{"compound": "Na2LiNpCl8", "space_group": "P2/m", "method": "r2SCAN+U", "unit cell volume (12 atoms) [Å³]": 328.0}
{"compound": "TaNb5Fe2", "space_group": "I4/mmm", "method": "PET-OMat-S (machine-learned potential)", "unit cell volume (16 atoms) [Å³]": 264.1}
{"compound": "ZnCr2ZrSe6", "space_group": "I41/amd", "method": "r2SCAN+rVV10", "unit cell volume (80 atoms) [Å³]": 1790}
{"compound": "cubic SrTiO3", "method": "PET-OMAD-S (machine-learned potential)", "unit cell volume (Z = 1) [Å³]": 58.85}
{"compound": "BaIrGeBi", "space_group": "P4/nmm", "method": "r2SCAN+rVV10", "unit cell volume (Z = 2) [Å³]": 219.0}
{"compound": "YBr3", "space_group": "R-3", "method": "MACE-MPA-0+D3(BJ) (machine-learned potential)", "unit cell volume (hexagonal axes, Z = 6) [Å³]": 828.3}
{"compound": "Co7Ge3Si", "space_group": "P-6m2", "method": "SevenNet-l3i5 (machine-learned potential)", "unit cell volume (Z = 1) [Å³]": 132.5}
{"compound": "BNH5I", "space_group": "Cmc21", "method": "r2SCAN+rVV10", "unit cell volume (32 atoms) [Å³]": 392.6, "volume per atom [Å³]": 12.27}
{"compound": "SrBi", "space_group": "Cmcm", "method": "PET-MAD-S 1.6 (machine-learned potential)", "remark": "doubtful: it relaxed to a cell whose proportions differ from the given one's by over 8%", "unit cell volume [Å³]": 303.8, "number of formula units Z": 4}
{"compound": "MAX-phase Ti2CGa", "method": "DFT (r2SCAN)", "unit cell volume [Å³]": 108.9, "number of atoms in the cell": 8}
{"compound": "Nb4W5", "space_group": "P-3m1", "method": "optB88-vdW", "unit cell volume [Å³]": 151.7, "number of formula units Z": 1}
{"compound": "In2AlGaSe4", "space_group": "I-42m", "method": "hybrid DFT (HSE06)", "unit cell volume [Å³]": 413.4, "number of formula units Z": 2, "volume per atom [Å³]": 25.84}
{"compound": "Ru5CuGa4", "space_group": "P4/mmm", "method": "DFT (PBEsol)", "unit cell volume [Å³]": 132.6, "number of formula units Z": 1, "volume per atom [Å³]": 13.26}
{"compound": "RhAg2Cu2Al5", "space_group": "Cm", "method": "HSE03", "unit cell volume [Å³]": 311.3, "number of atoms in the cell": 20}
{"compound": "rutile NbO2", "method": "SevenNet-l3i5 (machine-learned potential)", "unit cell volume (6 atoms) [Å³]": 73.41}
{"compound": "Au6In", "space_group": "R-3", "method": "DFT (r2SCAN)", "unit cell volume (hexagonal axes, 21 atoms) [Å³]": 383.5}